First-principles data

Task: estimate the PBEsol result for Al5Ga3As8 [P3m1].
Answer: cell volume (16 atoms) 364.4 Å³ and volume per atom 22.77 Å³

Q: What does PBEsol give for La3BiAl2O9 [P4/mmm]?
A: The cell volume (15 atoms) is 192.6 Å³.

Q: What does PBEsol give for Be2Hg2MgS5 [I-4m2]?
A: The cell volume (20 atoms) is 396.8 Å³.

Q: What does PBE give for AlSb?
A: The cell volume is 240.8 Å³, the number of atoms in the cell is 8 and the volume per atom is 30.10 Å³.

Q: What does r2SCAN give for TcNb3Cs2O12 [P21]?
A: The cell volume is 574.2 Å³, the number of formula units Z is 2 and the volume per atom is 15.95 Å³.

Q: What does MACE-MPA-0 (machine-learned potential) give for Hf2SrBaO6 [P4/mmm]?
A: The cell volume (10 atoms) is 145.3 Å³.

Q: What does BLYP give for Li2O [Fm-3m]?
A: The cell volume (12 atoms) is 100.5 Å³.

Q: What does r2SCAN give for rock-salt HgPo?
A: The cell volume (Z = 4) is 244.4 Å³ and the volume per atom is 30.55 Å³.

Task: estimate the r2SCAN result for BaAu3Al4 [P4/mmm].
Answer: cell volume 168.8 Å³, number of atoms in the cell 8 and volume per atom 21.10 Å³

Q: What does r2SCAN+rVV10 give for ZrSc2Te4 [C2/m]?
A: The cell volume is 394.5 Å³ and the number of formula units Z is 2.

Q: What does PBEsol give for ScIn2AlN4 [Cmmm]?
A: The cell volume (16 atoms) is 180.3 Å³.

Task: estimate the PBEsol result for ZrSn3O8 [R-3].
Answer: cell volume (hexagonal axes) 406.8 Å³ and number of formula units Z 3

Q: What does GFN1-xTB (tight binding) give for AlGaP2 [R3m]?
A: The cell volume (hexagonal axes) is 262.9 Å³, the number of formula units Z is 3 and the volume per atom is 21.91 Å³.

Task: estimate the HSE06 result for Cu2Ac2O5 [Pmmm].
Answer: cell volume (9 atoms) 122.3 Å³ and volume per atom 13.59 Å³

Task: estimate the r2SCAN+U result for Cs2RbPuO5 [Immm].
Answer: cell volume 383.2 Å³, number of atoms in the cell 18 and volume per atom 21.29 Å³

Task: estimate the r2SCAN result for FeGa2Al6 [P-62m].
Answer: cell volume 138.6 Å³ and number of atoms in the cell 9

Task: estimate the r2SCAN result for Hg4S3Te [Pmn21].
Answer: cell volume (16 atoms) 451.1 Å³ and volume per atom 28.19 Å³

Q: What does HSE06+D3 give for InCl3 [C2/m]?
A: The cell volume is 442.8 Å³ and the number of atoms in the cell is 16.

Q: What does PBEsol give for PtCu3 [Pm-3m]?
A: The cell volume is 49.10 Å³ and the number of formula units Z is 1.

Q: What does r2SCAN give for SnPb4STe4 [I4/mmm]?
A: The cell volume is 661.5 Å³ and the number of atoms in the cell is 20.

Task: estimate the LDA result for AuS [P63/mmc].
Answer: cell volume (Z = 2) 72.44 Å³

Task: estimate the r2SCAN result for Sn3Ir2 [P63/mmc].
Answer: cell volume 206.4 Å³ and number of formula units Z 2

Q: What does HSEsol give for YLaCl3 [C2/m]?
A: The cell volume is 555.4 Å³, the number of formula units Z is 4 and the volume per atom is 27.77 Å³.

Q: What does r2SCAN give for CoIr [P-3m1]?
A: The cell volume is 51.12 Å³ and the number of formula units Z is 2.